{"compound": "cobalt metasilicate orthopyroxene", "method": "DFT (r2SCAN)", "bulk elastic modulus [GPa]": 106}
{"compound": "tetragonal GaSn2Bi", "space_group": "P4/mmm", "method": "r2SCAN+rVV10", "bulk elastic modulus [GPa]": 52}
{"compound": "cubic Y4Rh12Si", "space_group": "Im-3m", "method": "DFT (r2SCAN)", "bulk elastic modulus [GPa]": 177}
{"compound": "tetragonal Hf2CoCu", "space_group": "P4/mmm", "method": "DFT (r2SCAN)", "bulk elastic modulus [GPa]": 142}
{"compound": "hexagonal Hf2PdN", "space_group": "P63/mmc", "method": "DFT (PBEsol)", "bulk elastic modulus [GPa]": 192}
{"compound": "trigonal Zr3TiSb2P2", "space_group": "P3m1", "method": "DFT (r2SCAN)", "bulk elastic modulus [GPa]": 120}
{"compound": "monoclinic Cu2V2O7 (copper(II) pyrovanadate)", "space_group": "P21/c", "expt.": "Cu2V2O7 (phase not stated): bulk modulus = 64 GPa", "method": "r2SCAN+U", "bulk elastic modulus [GPa]": 82}
{"compound": "cubic PdRh2Se4", "space_group": "Fd-3m", "method": "DFT (r2SCAN)", "bulk elastic modulus [GPa]": 108}
{"compound": "CaLaZn3In", "space_group": "P3m1", "method": "hybrid DFT (HSE06)", "bulk elastic modulus [GPa]": 43}
{"compound": "cubic Ti2MnIr", "space_group": "Fm-3m", "method": "DFT (r2SCAN)", "bulk elastic modulus [GPa]": 226}
{"compound": "TbCo9Si2", "space_group": "I41/amd", "method": "DFT (r2SCAN)", "bulk elastic modulus [GPa]": 164}
{"compound": "orthorhombic Ba3GeS5", "space_group": "Pnma", "method": "r2SCAN+rVV10", "bulk elastic modulus [GPa]": 44}
{"compound": "tetragonal Cu2ZnMnTe4", "space_group": "I-42m", "method": "r2SCAN+rVV10", "bulk elastic modulus [GPa]": 53}
{"compound": "hexagonal ErCuGe", "space_group": "P63/mmc", "method": "PET-OMat-S (machine-learned potential)", "bulk elastic modulus [GPa]": 92}
{"compound": "tetragonal Mg3Pt2Au", "space_group": "P4/mmm", "method": "AM05", "bulk elastic modulus [GPa]": 118}
{"compound": "monoclinic Hf2ZrNi4As4", "space_group": "Pm", "method": "DFT (r2SCAN)", "bulk elastic modulus [GPa]": 147}
{"compound": "BaFeN2", "space_group": "Cmce", "method": "DFT (r2SCAN)", "bulk elastic modulus [GPa]": 88}
{"compound": "hexagonal W3MoSe2S6", "space_group": "P-6m2", "method": "r2SCAN+rVV10", "bulk elastic modulus [GPa]": 58}
{"compound": "Ti7Br16", "space_group": "P21/c", "method": "r2SCAN+U+rVV10", "bulk elastic modulus [GPa]": 20}
{"compound": "monoclinic Rb3GaO3", "space_group": "C2/m", "method": "DFT (r2SCAN)", "bulk elastic modulus [GPa]": 40}
{"compound": "monoclinic Ag2CdGeO3Se", "space_group": "Cm", "method": "DFT (r2SCAN)", "bulk elastic modulus [GPa]": 67}
{"compound": "tetragonal TmCo4B4", "space_group": "P42/nmc", "method": "DFT (r2SCAN)", "bulk elastic modulus [GPa]": 241}
{"compound": "tetragonal SrMgBi2", "space_group": "I4/mmm", "method": "DFT (r2SCAN)", "bulk elastic modulus [GPa]": 34}
{"compound": "tetragonal Sc2ZrAlC", "space_group": "P4/mmm", "method": "DFT (r2SCAN)", "bulk elastic modulus [GPa]": 118}